Compound; Space group; Theory; Remark; Result
RbCdBiBr6; P312; PET-OMAD-S (machine-learned potential); -; cell volume (9 atoms) 339.5 Å³
Mg2Bi; P6/mmm; DFT (LDA); -; cell volume (3 atoms) 75.16 Å³
SrTe2Br; Cmcm; DFT-r2SCAN; -; "cell volume 521.1 Å³; number of formula units Z 4"
Co6Pd5Ni; Immm; EAM (force field); doubtful: it relaxed to a cell whose proportions differ from the given one's by over 8%; "cell volume 309.0 Å³; number of formula units Z 2"
Ba2Mg3In5; Ibam; DFT-r2SCAN; -; "cell volume 1187 Å³; number of atoms in the cell 40"
WP2; C2/m; DFT-PBE; -; "cell volume 178.0 Å³; number of formula units Z 4"
VTe5; Cmcm; rVV10; -; cell volume (Z = 4) 778.1 Å³
Nb3Mo3SiGe; R3; PET-OMAD-S (machine-learned potential); -; cell volume (hexagonal axes, 24 atoms) 371.0 Å³
Au2Ag3; R-3m; DFT-PBEsol; -; "cell volume (hexagonal axes) 251.2 Å³; number of atoms in the cell 15"
KPtSi2P; I4mm; DFT-PBEsol; -; "cell volume 179.1 Å³; number of atoms in the cell 10"
half-Heusler LiMgP; F-43m; MS1; -; cell volume (Z = 4) 212.9 Å³
B3As2Sb; Imm2; DFT-PBEsol; -; cell volume (Z = 2) 178.6 Å³
Si2O; R-3m; DFT-r2SCAN; -; cell volume (hexagonal axes, 9 atoms) 159.4 Å³
MgNiP; Pnma; DFT-r2SCAN; -; cell volume (12 atoms) 161.2 Å³
Hg2MnF6; P21/c; r2SCAN+U+rVV10; -; "cell volume 221.2 Å³; number of formula units Z 2"
KZr4N5; R-3m; r2SCAN+rVV10; -; "cell volume (hexagonal axes) 397.5 Å³; number of formula units Z 3"
Tl3AgH4; Imm2; PET-OMat-S (machine-learned potential); -; "cell volume (Z = 2) 296.3 Å³; volume per atom 18.52 Å³"
La6SbAs3Se2; C2; PET-OMAD-S (machine-learned potential); -; "cell volume 704.4 Å³; number of atoms in the cell 24"
InAlN2; P3m1; SevenNet-0 (machine-learned potential); -; "cell volume 105.9 Å³; number of formula units Z 2"
KNaNb2Se6; Cmm2; DFT-r2SCAN; -; "cell volume 533.7 Å³; number of formula units Z 2"
Sc7InN8; I4/mmm; DFT-r2SCAN; -; cell volume (32 atoms) 369.4 Å³
Pb2(CO3)(SeO3); R3m; r2SCAN+rVV10; -; "cell volume (hexagonal axes) 428.7 Å³; number of formula units Z 3"
TlCr5Te2Se6; C2/m; DFT-PBE; -; "cell volume 644.6 Å³; number of formula units Z 2"
BiInO4; Cmmm; r2SCAN+rVV10; -; "cell volume 158.9 Å³; number of atoms in the cell 12"